[optB88-vdW] BaAsTe2F [C2/m]: conventional cell volume (Z = 4) = 610.2 Å³
[r2SCAN+D3(BJ)+SOC] Mo7Al [P4/mmm]: conventional cell volume = 122.3 Å³, number of formula units Z = 1
[r2SCAN meta-GGA] HfLi2N2 [P6_3mc]: conventional cell volume (10 atoms) = 101.7 Å³, volume per atom = 10.17 Å³
[r2SCAN meta-GGA] zircon-type yttrium arsenate [I4_1/amd]: conventional cell volume (24 atoms) = 314.6 Å³
[r2SCAN+rVV10] LiMnH2F6 [P-1]: conventional cell volume (10 atoms) = 93.30 Å³
[r2SCAN meta-GGA] Au5Zn3 [P4/mmm]: conventional cell volume = 129.0 Å³, number of atoms in the cell = 8
[r2SCAN meta-GGA] TiAl8Sc7F48 [R-3]: conventional cell volume (hexagonal axes) = 2473 Å³, number of atoms in the cell = 192
[GGA-PBE] PbZnSc2 [P4/mmm]: conventional cell volume = 86.10 Å³, number of atoms in the cell = 4
[MACE-MPA-0+D3(BJ) (machine-learned potential)] GaIn5NP4As [R3]: conventional cell volume (hexagonal axes, Z = 3) = 830.8 Å³
[GFN1-xTB (tight binding)] W3NbS8 [P-6m2]: conventional cell volume (12 atoms) = 203.1 Å³, volume per atom = 16.93 Å³
[r2SCAN+U] Ac2Ti2O7 [Fd-3m]: conventional cell volume = 1205 Å³, number of formula units Z = 8
[PET-OMat-S (machine-learned potential)] Co5Ga4Al [P4/mmm]: conventional cell volume = 119.0 Å³, number of formula units Z = 1
[HSE06 hybrid DFT] Mo3Rh2Cu3 [R32]: conventional cell volume (hexagonal axes, 24 atoms) = 331.3 Å³
[r2SCAN meta-GGA] WTa2N3 [P-62m]: conventional cell volume (6 atoms) = 67.22 Å³
[r2SCAN meta-GGA] Pd2Mo [Immm]: conventional cell volume (6 atoms) = 88.80 Å³
[DFT-LDA] chalcopyrite cadmium tin arsenide [I-42d]: conventional cell volume = 437.8 Å³, number of atoms in the cell = 16
[rSCAN] YKS2 [R-3m]: conventional cell volume (hexagonal axes, Z = 3) = 308.3 Å³, volume per atom = 25.69 Å³
[HSE06 hybrid DFT] Hf4InN4 [I4/m]: conventional cell volume (Z = 2) = 255.8 Å³
[r2SCAN meta-GGA] Ba3TiO5 [I4/mcm]: conventional cell volume (Z = 4) = 635.4 Å³
[r2SCAN meta-GGA] MnCaF4 [I4_1/amd]: conventional cell volume (Z = 4) = 297.8 Å³
[vdW-DF-cx] beta-MgCl2 [P-3m1]: conventional cell volume = 67.71 Å³, number of formula units Z = 1, volume per atom = 22.57 Å³
[r2SCAN meta-GGA] Ga3AuCa4 [Pmm2]: conventional cell volume = 206.0 Å³, number of atoms in the cell = 8
[PET-OMat-S (machine-learned potential)] wurtzite indium phosphide: conventional cell volume = 105.8 Å³, number of atoms in the cell = 4
[GGA-PBEsol] Pb6Se5Te [C2/m]: conventional cell volume (24 atoms) = 702.1 Å³